Task: estimate the HSE06 result for Ga2AsSeBr (#31).
Answer: total magnetic moment per formula unit 0.00 Bohr magnetons